Calculated properties

| Compound | Space group | System | Theory | 3D migration barrier [eV] |
|---|---|---|---|---|
| SiGe | F-43m | Li migration by the interstitial mechanism, ordered zinc-blende, charge +1 | HSE06 hybrid DFT | 0.56 |